Simulation summary

* GdIn5Ru [P4/mmm]: r2SCAN+rVV10 volume of the unit cell 159.2 Å³, number of atoms in the cell 7
* BaTi2ZrO6 [P4/mmm]: PBEsol unit cell volume 116.9 Å³, number of formula units Z 1
* CLi2MnNaO7P [P-1]: r2SCAN+U cell volume V 288.9 Å³, number of atoms in the cell 26
* Cs2Cu2IrO6 [R-3m]: r2SCAN unit cell volume (hexagonal axes, 33 atoms) 543.8 Å³
* Ge3SiTe5 [Cm]: r2SCAN+rVV10 unit cell volume 545.8 Å³, number of formula units Z 2
* Ca3N2OZn [P4/mmm]: revTPSS conventional cell volume 107.7 Å³, number of formula units Z 1, volume per atom 15.38 Å³
* AlCdCuMn [P4mm]: SevenNet-l3i5 (machine-learned potential) volume of the conventional unit cell 59.60 Å³, number of atoms in the cell 4
* MgNbO6V [P42nm]: r2SCAN unit-cell volume 191.7 Å³, number of atoms in the cell 18
* O3Se5SiSn3 [C2]: r2SCAN unit cell volume (24 atoms) 570.1 Å³
* γ-AgMgSb: PBEsol unit cell volume (12 atoms) 270.8 Å³, volume per atom 22.56 Å³
* Au4Ga4Ni3PdPt4 [I4mm]: r2SCAN cell volume V 464.3 Å³, number of formula units Z 2
* CN3Nb4 [Fmm2]: r2SCAN+SOC unit-cell volume (32 atoms) 352.0 Å³
* RbSe2Yb [P63/mmc]: HSE06 unit cell volume 236.3 Å³, number of atoms in the cell 8, volume per atom 29.54 Å³
* O2Se [P212121]: HSE06+D3 volume of the conventional unit cell (12 atoms) 181.6 Å³
* B2CS [I-42d]: SevenNet-0 (machine-learned potential) unit cell volume 139.8 Å³, number of atoms in the cell 16
* CrS2Tl [R3m]: r2SCAN+rVV10 cell volume (hexagonal axes) 244.3 Å³, number of formula units Z 3
* InBP2 [R3m]: PET-OMAD-S (machine-learned potential) unit cell volume (hexagonal axes) 213.0 Å³, number of formula units Z 3
* YNi2Si2 [I4/mmm]: PET-OMat-S (machine-learned potential) cell volume V 149.3 Å³, number of atoms in the cell 10
* Al2CoMn4V [R3m]: r2SCAN unit cell volume (hexagonal axes, 24 atoms) 313.9 Å³, volume per atom 13.08 Å³
* Hg2Cd4S3Se3 [P3m1]: r2SCAN volume of the conventional unit cell (Z = 1) 328.7 Å³
* Mg4O3S2Sr [Cm]: MACE-MPA-0 (machine-learned potential) cell volume (20 atoms) 318.6 Å³
* Nb3Sb5O15 [Pnc2]: r2SCAN+rVV10 unit-cell volume 663.8 Å³, number of formula units Z 2
* AgTe2Y [P-3m1]: SCAN unit cell volume (4 atoms) 113.8 Å³
* AlGa2In3Sb6 [P-4m2]: PET-OMat-S (machine-learned potential) unit cell volume 398.5 Å³, number of formula units Z 1